* tetragonal Sc2MgIr4Ga (space group No. 123): PBEsol with spin–orbit coupling phonon energy ħω below which 50% of the resistivity ρ(77 K) arises 13 meV
* ICl (space group Cm), neutral Cl vacancy (1-fold site), 32-atom cell, I-rich: HSE06+D3(BJ) (remark: doubtful: it includes the strain energy of another functional's geometry) formation energy E_f 0.40 eV
* SiTaON glass (28.7 at.% Si, 4.7 at.% Ta, 62 at.% O and 4.7 at.% N): r2SCAN (remark: a learned potential made the glass) formation energy per atom -2.745 eV/atom
* PdIn8Sn2 (space group C2/m): r2SCAN C44 7.8 GPa, C55 11.9 GPa, C66 13.5 GPa, C15 5.7 GPa, C25 2.6 GPa, C35 -1.9 GPa
* tetragonal ThBiSb (space group No. 129): r2SCAN+rVV10 formation enthalpy -0.84 eV/atom
* cubic Rh2Si (space group No. 225), (110) surface: PBEsol vacuum work function 4.90 eV
* tetragonal CaNi5Ge3 (space group No. 127): r2SCAN C13 98.6 GPa, C33 196 GPa, C44 86.9 GPa, C66 39.4 GPa
* monoclinic Ba4Ir3O10 (space group No. 14), (100) surface, O-terminated, with Ba and IrO beneath: r2SCAN isotropic surface stress f (tensile positive) 0.7 N/m
* hexagonal KZnAs (space group No. 187): r2SCAN+rVV10 conduction-band effective mass 0.10 m_0
* rhombohedral CoSc7I12 (space group No. 148), (10-10) surface, I-terminated, with I, I (out of ScI), Sc (out of ScI), I, Sc, I, I, Sc and CoSc beneath: r2SCAN+rVV10 isotropic surface stress f (tensile positive) 0.0 N/m
* monoclinic Sr2Cu2ZrS5 (space group No. 12): r2SCAN square root of the per-axis mean-square displacement (MSD) of Sr at 298 K 0.114 Å, square root of the per-axis mean-square displacement (MSD) of Cu at 298 K 0.112 Å, square root of the per-axis mean-square displacement (MSD) of Zr at 298 K 0.091 Å, square root of the per-axis mean-square displacement (MSD) of S at 298 K 0.092 Å
* vacancy-ordered double perovskite cesium tellurium bromide, under uniaxial strain of +1.5% in the [001] direction, other dimensions fixed: r2SCAN energy relative to the unstrained structure 0.342 meV/atom, uniaxial tensile stress (negative in compression) 0.256 GPa